DFT results

Compound; Space group; Theory; Width of hyperbolic range [eV]; Mean interband ε2 from 800 to 2500 nm
trigonal Mo2Cr; P-3m1, trigonal; DFT-r2SCAN; 0.00; 33
tetragonal La2Ag3; I4/mmm, tetragonal; DFT-r2SCAN; 0.00; 28
hexagonal Hf4Zr3; P63/m, hexagonal; DFT-r2SCAN; 0.00; 36
rhombohedral La8P3Te4S; R-3m, rhombohedral; r2SCAN+rVV10; 0.25; 11
orthorhombic W3Ni2Ir2; Cmmm, orthorhombic; DFT-r2SCAN; 0.00; 49
orthorhombic Cu6AgGa6; Immm, orthorhombic; DFT-r2SCAN; 0.00; 75
monoclinic Ca4PdIn; C2/c, monoclinic; DFT-r2SCAN; 0.00; 37
tetragonal TaNiPd6; I4/mmm, tetragonal; DFT-r2SCAN; 0.00; 51
tetragonal Ca2AgGa2; P4/mbm, tetragonal; DFT-r2SCAN; 0.00; 44
tetragonal Y2Ni3AgGe4; P-4m2, tetragonal; DFT-r2SCAN; 0.00; 27
tetragonal Mg4Ag5In; P4/mmm, tetragonal; DFT-r2SCAN; 0.00; 24
hexagonal Y3Mg3PdPt2; P-62m, hexagonal; DFT-r2SCAN; 0.00; 41
orthorhombic Ca2NiAg; Amm2, orthorhombic; DFT-r2SCAN; 0.00; 27
monoclinic Sc3Hf4N8; C2/m, monoclinic; DFT-r2SCAN; 0.15; 0.26
monoclinic AgTa4Se6S2; C2/m, monoclinic; r2SCAN+rVV10; 0.68; 6.0
trigonal RhAuBi2; P-3m1, trigonal; DFT-r2SCAN; 0.00; 36
rhombohedral Sc2Rh4ZnIn; R-3m, rhombohedral; DFT-r2SCAN; 0.00; 35
Cu3Ag; Cmmm; DFT-r2SCAN; 0.00; 2.2
trigonal Nb4Ge2CN; P-3m1, trigonal; DFT-r2SCAN; 0.00; 36
orthorhombic Nb12Pd3In; Pmmm, orthorhombic; DFT-r2SCAN; 0.00; 74
orthorhombic Ba2Ni2Zn; Immm, orthorhombic; DFT-r2SCAN; 0.00; 24
tetragonal Nb2Mo; I4/mmm, tetragonal; DFT-r2SCAN; 0.00; 36
tetragonal Mg3RhPd2; P4/mmm, tetragonal; DFT-r2SCAN; 0.00; 34
InGa3Sn2; Cmmm; DFT-r2SCAN; 0.00; 66